Q: What does r2SCAN+rVV10 give for Ge₂Te₂S (Cmc2₁)?
A: The unscreened free-electron (Drude) plasma energy is 3.10 eV, the lowest bare plasma energy over all polarisations is 1.85 eV, the ħω of the lowest plasmon is 18.02 eV, the solar absorptance of an opaque sample is 48 %, the luminous transmittance of a 10 nm thick film is 28 % and the width of the hyperbolic frequency range is 0.00 eV.

Task: estimate the r2SCAN+rVV10 result for La₂ZnBi₄ (P4̄m2).
Answer: unscreened free-electron (Drude) plasma energy 4.69 eV, lowest bare plasma energy over all polarisations 2.19 eV, ħω of the lowest plasmon 13.15 eV, solar absorptance of an opaque sample 47 %, luminous transmittance of a 10 nm thick film 25 % and width of the hyperbolic frequency range 0.13 eV

Q: What does DFT (r2SCAN) give for Sc3AgAl2 (P4/mmm)?
A: The unscreened free-electron (Drude) plasma energy is 3.34 eV, the lowest bare plasma energy over all polarisations is 3.29 eV, the ħω of the lowest plasmon is 13.24 eV, the plasmonic figure of merit −ε′/ε″ at 633 nm is 0.07, the solar absorptance of an opaque sample is 43 % and the luminous transmittance of a 10 nm thick film is 23 %.

Task: estimate the DFT (r2SCAN) result for La₂Cu₅Zn (Cmcm).
Answer: unscreened free-electron (Drude) plasma energy 3.48 eV, lowest bare plasma energy over all polarisations 2.53 eV, ħω of the lowest plasmon 11.93 eV, plasmonic figure of merit −ε′/ε″ at 633 nm 0.74, solar absorptance of an opaque sample 33 % and luminous transmittance of a 10 nm thick film 34 %

Task: estimate the DFT (r2SCAN) result for LaFeSn₃ (I4mm).
Answer: unscreened free-electron (Drude) plasma energy 3.34 eV, lowest bare plasma energy over all polarisations 3.08 eV, ħω of the lowest plasmon 13.56 eV, solar absorptance of an opaque sample 43 %, luminous transmittance of a 10 nm thick film 20 % and width of the hyperbolic frequency range 0.00 eV

Task: estimate the r2SCAN+rVV10 result for La₃Rh₃Bi₄ (I4̄3d).
Answer: unscreened free-electron (Drude) plasma energy 1.08 eV, ħω of the lowest plasmon 13.00 eV, solar absorptance of an opaque sample 49 %, luminous transmittance of a 10 nm thick film 35 % and average imaginary part of the interband relative permittivity (800–2500 nm) 36

Q: What does DFT (r2SCAN) give for Sc6Pd5 (Cmmm)?
A: The unscreened free-electron (Drude) plasma energy is 4.18 eV, the lowest bare plasma energy over all polarisations is 3.81 eV, the ħω of the lowest plasmon is 10.95 eV, the plasmonic figure of merit −ε′/ε″ at 633 nm is 0.75, the solar absorptance of an opaque sample is 39 % and the luminous transmittance of a 10 nm thick film is 52 %.

Task: estimate the r2SCAN+rVV10 result for BaCdBi2 (I4/mmm).
Answer: unscreened free-electron (Drude) plasma energy 3.65 eV, lowest bare plasma energy over all polarisations 0.52 eV, solar absorptance of an opaque sample 52 %, luminous transmittance of a 10 nm thick film 31 % and average imaginary part of the interband relative permittivity (800–2500 nm) 5.1

Task: estimate the DFT (r2SCAN) result for Sc6Zn23Si (Fm-3m).
Answer: unscreened free-electron (Drude) plasma energy 3.25 eV, ħω of the lowest plasmon 13.30 eV, plasmonic figure of merit −ε′/ε″ at 633 nm 0.18, solar absorptance of an opaque sample 37 %, luminous transmittance of a 10 nm thick film 24 % and average imaginary part of the interband relative permittivity (800–2500 nm) 54

Q: What does DFT (r2SCAN) give for Ba₂Pt₂Zn (Immm)?
A: The unscreened free-electron (Drude) plasma energy is 4.14 eV, the lowest bare plasma energy over all polarisations is 2.92 eV, the ħω of the lowest plasmon is 9.65 eV, the solar absorptance of an opaque sample is 50 %, the luminous transmittance of a 10 nm thick film is 36 % and the width of the hyperbolic frequency range is 0.00 eV.

Task: estimate the DFT (r2SCAN) result for Ta₃Al₂N (P4₁32).
Answer: unscreened free-electron (Drude) plasma energy 2.03 eV, ħω of the lowest plasmon 20.38 eV, solar absorptance of an opaque sample 43 %, luminous transmittance of a 10 nm thick film 21 % and average imaginary part of the interband relative permittivity (800–2500 nm) 46

Q: What does DFT (r2SCAN) give for Y₄GeSe₃ (Cmmm)?
A: The unscreened free-electron (Drude) plasma energy is 4.41 eV, the lowest bare plasma energy over all polarisations is 4.29 eV, the ħω of the lowest plasmon is 16.63 eV, the solar absorptance of an opaque sample is 56 %, the luminous transmittance of a 10 nm thick film is 55 % and the width of the hyperbolic frequency range is 0.00 eV.